Computed values

Task: estimate the r²SCAN+U result for NiV11O18 (space group #1).
Answer: mean Bader atomic volume of nickel 8.8 Å3, mean Bader atomic volume of vanadium 7.8 Å3 and mean Bader atomic volume of oxygen 11.6 Å3

Q: What does r²SCAN+rVV10 give for CaCo (space group R-3m)?
A: The mean Bader atomic volume of calcium is 24.7 Å3 and the mean Bader atomic volume of cobalt is 24.8 Å3.